Simulation summary

1. Ta2V2C3 (C2/m): DFT-r2SCAN total spin moment 0.00 μB per formula unit
2. Hf₃Co₂IrGa₃ (P-62m): DFT-r2SCAN total magnetic moment per formula unit 0.27 μB